- SrCuScTeS2 (Cmcm): r²SCAN band centre from the valence band top (filled shells, Te 5p) -3.09 eV, electrons per atom (filled shells, S 3p) 5.0, band centre from the valence band top (filled shells, S 3p) -3.73 eV
- Ga2PoSe4 (I4/m, #87): r2SCAN+rVV10 band centre from the valence band top (filled shells, Se 4p) -2.80 eV
- TiIn3Mg2S8 (R-3m, #166): r²SCAN band centre from the valence band top (filled shells, S 3p) -3.26 eV
- HgGeI2 (R3m, #160): r2SCAN+rVV10 band centre from the valence band top (filled shells, I 5p) -2.52 eV
- PuMnKBr6 (P-31c, #163): r2SCAN+U band centre from the valence band top (filled shells, Pu 5f) -0.57 eV, electrons per atom (filled shells, Br 4p) 5.5, band centre from the valence band top (filled shells, Br 4p) -2.03 eV
- AgAu2PS4 (I222): r2SCAN+rVV10 band centre from the valence band top (filled shells, S 3p) -3.86 eV
- Pu2YTl3Te6 (C2/m, #12): r2SCAN+rVV10 band centre from the valence band top (filled shells, Pu 5f) -0.84 eV, electrons per atom (filled shells, Te 5s) 1.6, band centre from the valence band top (filled shells, Te 5s) -10.65 eV, electrons per atom (filled shells, Te 5p) 4.4, band centre from the valence band top (filled shells, Te 5p) -2.15 eV
- BaGeS3 (P21/c): r2SCAN+rVV10 band centre from the valence band top (filled shells, S 3p) -2.11 eV
- BeRbSbTe3 (P21/m, #11): r2SCAN+rVV10 band centre from the valence band top (filled shells, Te 5s) -10.81 eV, electrons per atom (filled shells, Te 5p) 4.5, band centre from the valence band top (filled shells, Te 5p) -2.27 eV
- Cu3YTe3 (R-3, #148): r²SCAN band centre from the valence band top (filled shells, Te 5p) -3.63 eV
- Ag3LaSe3 (R-3, #148): r2SCAN+rVV10 band centre from the valence band top (filled shells, Se 4p) -2.56 eV
- MnTl2Br2Cl2 (C2/m, #12): r2SCAN+U+rVV10 band centre from the valence band top (filled shells, Br 4p) -2.04 eV, electrons per atom (filled shells, Cl 3p) 5.5, band centre from the valence band top (filled shells, Cl 3p) -2.33 eV